{"compound": "SrPt2ZnGa", "space_group": "I-4m2", "method": "DFT (r2SCAN)", "free-carrier plasma energy without interband screening [eV]": 5.59, "minimum principal-axis bare plasma energy ħω_p,min [eV]": 5.18, "first (lowest) plasmon energy [eV]": 12.72, "plasmonic quality factor −ε1/ε2 at 633 nm": 0.43, "solar absorptivity of the opaque material [%]": 37, "light transmittance τv of a 10 nm layer [%]": 36}
{"compound": "copper(I) bromide (100)/AlGaAs2(001) [zincblende (100)] heterojunction, lattice match 4", "method": "r2SCAN+rVV10 with HSE06 band edges", "remark": "not checked against measurements", "valence band offset ΔEv (positive if lower in the substrate) [eV]": -0.04, "conduction band offset ΔEc (positive if lower in the substrate) [eV]": 0.40}
{"compound": "CuMg2AlSe4", "space_group": "I-42m", "system": "V_Cu defect", "method": "DD-RSH-CAM", "remark": "further charges may be stable", "trap level Et − Ev (-1/0) [eV]": 1.62, "trap depth Ec − Et (-1/0) [eV]": 2.07}
{"compound": "C4H5N3O5", "space_group": "P-1", "method": "DSH", "theoretical lowest direct bandgap [eV]": 5.606}